Calculated properties

## Y2Pt4Al3Ge [P-4m2]
r2SCAN meta-GGA results
field gradient Vzz (Y): 5.77 ×10²¹ V/m²
field gradient's asymmetry (Y): 0.40
field gradient Vzz (Ge): -1.24 ×10²¹ V/m²
field gradient's asymmetry (Ge): 0.00
quadrupole coupling size (Ge): 5.86 MHz
highest NQR line (Ge): 0.977 MHz

## C20H18CoN6O10 [P-1]
r2SCAN+rVV10 results
field gradient Vzz (Co): -27.4 ×10²¹ V/m²
field gradient's asymmetry (Co): 0.08
quadrupole coupling size (Co): 279 MHz
highest NQR line (Co): 59.7 MHz

## NiTeSe2 [R-3m]
r2SCAN meta-GGA results
field gradient Vzz (Se): 11.2 ×10²¹ V/m²
field gradient's asymmetry (Se): 0.00

## PbOs2O2Cl6 [Immm]
r2SCAN+rVV10 results
field gradient Vzz (Pb): -12.2 ×10²¹ V/m²
field gradient's asymmetry (Pb): 0.36
field gradient Vzz (O): 3.12 ×10²¹ V/m²
field gradient's asymmetry (O): 0.06
quadrupole coupling size (O): 1.93 MHz
highest NQR line (O): 0.579 MHz

## Ti2Au6Zn [C2/m]
r2SCAN meta-GGA results
field gradient Vzz (Ti): -1.59 ×10²¹ V/m²
field gradient's asymmetry (Ti): 0.79
quadrupole coupling size (Ti): 9.53 MHz
highest NQR line (Ti): 1.90 MHz
field gradient Vzz (Zn): 0.91 ×10²¹ V/m²
field gradient's asymmetry (Zn): 0.81

## Mn4InSnC2 [P-6m2]
r2SCAN meta-GGA results
field gradient Vzz (C): 0.49 ×10²¹ V/m²
field gradient's asymmetry (C): 0.00

## Au4Sb [I4/m]
r2SCAN meta-GGA results
field gradient Vzz (Sb): -0.31 ×10²¹ V/m²
field gradient's asymmetry (Sb): 0.00
quadrupole coupling size (Sb): 4.07 MHz
highest NQR line (Sb): 1.22 MHz

## KTbP4O12 [P21]
r2SCAN meta-GGA results
field gradient Vzz (K): 2.45 ×10²¹ V/m²
field gradient's asymmetry (K): 0.74
quadrupole coupling size (K): 3.58 MHz
highest NQR line (K): 1.94 MHz